DFT results

HSE06 predicts that CsVI3 [P63/mmc] (remark: not the ground state) has a net magnetic moment of 3.0 μB/formula unit.

PBEsol predicts that K3CoF6 (potassium hexafluorocobaltate(III)) [Fm-3m, cubic] (remark: other calculations of this phase find no net moment) has a net magnetic moment of 4.0 μB/formula unit.

r²SCAN gives NiPdGa [C2/m, monoclinic] a net magnetic moment of 0.00 μB/formula unit.

r²SCAN predicts that LuWC2 [Fd-3m, cubic] has a net magnetic moment of 0.00 μB/formula unit.

r²SCAN gives NaHf2BO2 [P-3m1, trigonal] a net magnetic moment of 0.00 μB/formula unit.

HSEsol gives Bi2FeAlO6 [P4/mmm] (remark: doubtful; another spin order may be lower) a net magnetic moment of 1.0 μB/formula unit.

r2SCAN+U predicts that FeRe2O8 [C2/m] (remark: the magnetic order is undecided) has a net magnetic moment of 1.33 μB/formula unit.

r²SCAN predicts that BaZn2 [C2/m, monoclinic] has a net magnetic moment of 0.00 μB/formula unit.

r²SCAN gives CsCuVSe3 [Cmc2_1, orthorhombic] (remark: the magnetic order is undecided) a net magnetic moment of 1.00 μB/formula unit.

PBEsol gives Fe4CoZn5 [P4/mmm, tetragonal] (remark: another spin order may be lower) a net magnetic moment of 10.04 μB/formula unit.

r²SCAN predicts that NiPd2 [I4/mmm] has a net magnetic moment of 1.61 μB/formula unit.

r2SCAN+rVV10 predicts that Sn3Te2I2 [R-3m, rhombohedral] has a net magnetic moment of 0.00 μB/formula unit.

r²SCAN gives Ba2LaIrO6 [C2/m, monoclinic] (remark: other calculations of this phase find no net moment) a net magnetic moment of 2.0 μB/formula unit.

r²SCAN predicts that Ba2MgTaO6 [Fm-3m] has a net magnetic moment of 1.0 μB/formula unit.

r2SCAN+rVV10 gives TiFe3CoAu [R3m] (remark: doubtful; another spin order may be lower) a net magnetic moment of 7.91 μB/formula unit.

r2SCAN+rVV10 gives Ge4Te3Se [P2/c, monoclinic] a net magnetic moment of 0.00 μB/formula unit.

r²SCAN predicts that HfZrRu2H6 [Amm2, orthorhombic] has a net magnetic moment of 0.00 μB/formula unit.

r²SCAN predicts that Mn8B [Fm-3m, cubic] has a net magnetic moment of 9.30 μB/formula unit.

r²SCAN gives TiPt7 [Fm-3m] a net magnetic moment of 0.00 μB/formula unit.

r2SCAN+rVV10 gives Si2SeS3 [P4_2/nmc, tetragonal] a net magnetic moment of 0.00 μB/formula unit.

r²SCAN predicts that Mn2ZnAs2 [Cm] has a net magnetic moment of 0.00 μB/formula unit.

PBEsol gives CrAl8 [I4/mmm, tetragonal] a net magnetic moment of 2.33 μB/formula unit.

r²SCAN gives K2PdC2 [P-3m1, trigonal] a net magnetic moment of 0.00 μB/formula unit.

r²SCAN predicts that PmMn2Ge2 [I4/mmm, tetragonal] (remark: 4f moments left out) has a net magnetic moment of 0.00 μB/formula unit.